{"compound": "ErPd3Zn2", "space_group": "P63/mmc", "system": "(11-20) surface", "method": "DFT-r2SCAN", "E_surf [J m⁻²]": 1.38}
{"compound": "HgMoIr2", "space_group": "P4/mmm", "method": "GW (G0W0 from PBEsol)", "density of states within about 0.2 eV of the Fermi energy [states/eV per atom]": 0.524, "mean magnitude of the group velocity on the Fermi surface [10⁵ m/s]": 6.691}
{"compound": "Si2MoWO10", "space_group": "P-1", "method": "DFT-r2SCAN", "remark": "doubtful", "directionally averaged hole effective mass (harmonic mean) [mₑ]": 3.471}
{"compound": "Pb3O4", "space_group": "P42/mbc", "method": "DFT-r2SCAN", "position of the strongest infrared absorption band [cm⁻¹]": 351, "integrated molar absorption coefficient of the strongest IR band [km/mol]": 1355, "total integrated IR intensity [km/mol]": 5467, "wavenumber of the highest-lying longitudinal polar phonon [cm⁻¹]": 554}
{"compound": "Ca2AuGe", "space_group": "P4/mmm", "method": "DFT-r2SCAN", "free-carrier plasma frequency [eV]": 4.47, "root-mean-square Fermi velocity [×10⁵ m/s]": 6.61, "ρ_0λ product [×10⁻¹⁶ Ω m²]": 18.0, "lowest Drude plasma frequency [eV]": 3.43, "maximum plasma energy ħω_p [eV]": 6.03, "product of bulk resistivity and mean free path (ρ_0λ) along the optimal axis [×10⁻¹⁶ Ω m²]": 11.8}
{"compound": "TeO3", "space_group": "Pnna", "system": "(010) surface plane, terminated by a half layer of O over O and Te", "method": "DFT-r2SCAN", "filled surface-state level above E_v [eV]": 0.96, "half the trace of the surface stress tensor (tensile positive) [N/m]": -0.7}
{"compound": "Sr3Pd7In2", "space_group": "R-3m", "method": "DFT-r2SCAN", "unscreened free-electron (Drude) plasma energy [eV]": 3.57, "unscreened plasma energy (minimum over polarisation directions) [eV]": 2.93, "lowest plasmon frequency [eV]": 7.62, "plasmonic quality factor −ε_1/ε_2 at 633 nm": 0.19, "solar absorptance of an opaque sample [%]": 40, "light transmittance τ_v of a 10 nm layer [%]": 29}
{"compound": "RbK2ReO4", "space_group": "I-4", "system": "-1.6% biaxial strain in the (001) plane", "method": "DFT-r2SCAN", "calculated minimum vertical band gap [eV]": 2.511}
{"compound": "NaFe4In5Mo6O32", "space_group": "P1", "method": "r²SCAN+U", "remark": "the magnetic order is undecided", "magnetic moment [μ_B/atom]": 0.04}
{"compound": "Ti3Ag5", "space_group": "Amm2", "method": "DFT-r2SCAN", "mean atomic volume [Å³/atom]": 17.1}
{"compound": "KIn(SeO3)2", "space_group": "Pnma", "method": "DFT-r2SCAN", "average Bader charge of K [e]": 0.88, "average Bader charge of In [e]": 2.07, "average Bader charge of Se [e]": 2.07, "average Bader charge of O [e]": -1.18}
{"compound": "NiVO4", "space_group": "C2/m", "system": "600 K", "method": "r²SCAN+U", "phonon frequency at which cumulative κ_lat reaches 50% of the total [cm⁻¹]": 78, "phonon frequency at which cumulative κ_lat reaches 90% of the total [cm⁻¹]": 294}
{"compound": "Y4Sb3S", "space_group": "Cmmm", "system": "neutral Y interstitial, 32-atom cell", "method": "vdW-DF2", "density of states within about 0.4 eV of the Fermi energy [states/eV per atom]": 0.395}
{"compound": "Na2Cu2TeO6", "space_group": "C2/m", "method": "DFT-r2SCAN", "DOS effective mass m_d* of the conduction band [mₑ]": 20, "effective density of states at the conduction band edge at 300 K [per cm³]": 2.3e+21, "gap to the next-higher conduction band in the same spin channel [eV]": 0.05, "effective mass of holes [mₑ]": 5.6, "density-of-states mass m_d* for holes [mₑ]": 13, "300 K effective density of valence-band states N_V [per cm³]": 1.2e+21}
{"compound": "EuTiO3Cl", "system": "slab model of the (100) surface, t ≈ 9 Å, outermost O atoms replaced with Se", "method": "DFT-HSE06", "valence band maximum below the vacuum level [eV]": 6.80}
{"compound": "Ba2Co3F10", "space_group": "C2/m", "method": "r²SCAN+U", "mean atomic volume [Å³/atom]": 13.7}